DFT (r2SCAN) predicts that ordered Cd0.2Zn0.8S (No. 36) has an E_form of -0.9 eV/atom.